First-principles data

VCo₂Ni in R3̄m / r2SCAN / cell volume (hexagonal axes, Z = 9) 391.3 Å³ / volume per atom 10.87 Å³
BeB₂CN₄ in I4̄2m / r2SCAN / cell volume (Z = 2) 95.68 Å³